Calculated properties

| Formula | Symmetry | Case | Theory | Result |
|---|---|---|---|---|
| Ba2ThUS6 | P21/c | - | HSE06 hybrid DFT | theoretical band gap 2.61 eV |
| Ge3 O8 Pt1 | No. 12 | (201)-oriented surface | r2SCAN meta-GGA | surface energy 1.40 J/m2 |